{"formula": "As2FeTi3", "sg": "P-4m2", "xc": "r2SCAN meta-GGA", "plasma frequency [eV]": 2.11, "rms Fermi velocity [×10⁵ m/s]": 1.94, "resistivity times mean free path [×10⁻¹⁶ Ω m²]": 23.6, "lowest plasma frequency [eV]": 1.94, "highest plasma frequency [eV]": 2.19, "resistivity times mean free path along best axis [×10⁻¹⁶ Ω m²]": 21.9}
{"formula": "C12H8Cu3N14O6", "sg": "P-1", "xc": "r2SCAN+rVV10", "electron mass (at 24° from [111]) [m_e]": 13, "electron mass (at 20° from b) [m_e]": 19}